Compound  Space group  Case  Functional  Remark  Lowest antisite pair formation energy [eV]
IrPaSn  F-43m, #216  elements: metals  DFT-r2SCAN  -  2.96
KZn11  I41/amd, #141  -  DFT-r2SCAN  another defect is cheaper  2.99
Rh2ZnAl  P4/mmm  -  DFT-r2SCAN  -  0.13
ordered Bi2Te2.5S0.5  R-3m, #166  elements: metals  r2SCAN+rVV10  -  1.39